DFT results

CaDy₃WMn₃B₁₆ [Pm], double counting: fixed, bands: r2scan, kelvin: 600 by r2SCAN+DMFT at 600 K with a fixed double counting → resistivity's change with a tenth of the assumed scattering rate 52 %
Fe₂Ga₃Ge [Fd-3m] by r2SCAN+DMFT at 600 K with a fixed double counting → resistivity's change with a tenth of the assumed scattering rate 70 %